DFT results

formula  method  volumetric change from elements to compound [%]  enthalpy of formation [eV/atom]  formation energy relative to competing phases [eV/atom]
Ni2In3 with Ag on 4 of 8 Ni sites and Zn on 2 of 12 In sites  DFT (r2SCAN)  -5.84  -0.117  0.029